Calculated properties

r²SCAN+rVV10 with HSE06 band edges gives the point defect Nd_{Hg} in wurtzite-stannite Ag2HgSe4Sn (growth conditions most conducive to defect formation) a formation energy (charge +1, Fermi level at VBM) of 0.62 eV and a formation energy (charge 0, Fermi level at VBM) of 1.05 eV.
r2SCAN predicts that the (010) face of germanium disulfide (GeS2) [Fdd2] (d_slab = 9.4 Å) has a calculated energy gap of 1.90 eV. As measured, bulk GeS2 (amorphous) has an optical gap of 3.07 eV.
r2SCAN gives Na5PaS5 [C2/m] (temp. 300 K) a frequency at 50% cumulative lattice thermal conductivity of 42 cm⁻¹ and a frequency at 90% cumulative lattice thermal conductivity of 142 cm⁻¹.
r2SCAN predicts that Ba5Sr24 [R3m] has a spin polarisation P(EF) of 2 %.
r2SCAN predicts that pseudocubic P4Si3 [P-43m] (remark: signs depend on the cell's orientation) has a piezoelectric strain tensor component d14 of 1.3 pC/N.
EAM (force field) gives Cu2Ti3 [I4/mmm] a lowest optical phonon frequency at Γ (imaginary shown as negative) of 141.7 cm⁻¹.
r2SCAN gives ordered NbW1.5Mo1.5 [Immm] a bulk resistivity times mean free path along the axis where the product is largest of 10.1 ×10⁻¹⁶ Ω m².
r2SCAN predicts that Cd2K3O6Sb [C2/m] has an EFG Vzz (Cd) of 7.90 ×10²¹ V/m², an EFG asymmetry parameter η at the Cd site of 0.12, an EFG Vzz (Sb) of 2.06 ×10²¹ V/m², an EFG asymmetry parameter η at the Sb site of 0.10, a magnitude of e²qQ/h at the Sb site of 27.1 MHz and a highest nuclear quadrupole resonance frequency of antimony of 8.10 MHz.